Pnma TaVO5(101) on P63/mmc WSe2(0001)
functional: r2SCAN+rVV10
work of separation: 0.167 J/m²
shortest distance across: 2.91 Å
interface dipole: 1.32 eV

Pnma GdGaO3(100) on F-43m ErNiSb(110)
functional: r2SCAN+rVV10
work of separation: 1.65 J/m²
shortest distance across: 2.05 Å
interface dipole: 0.09 eV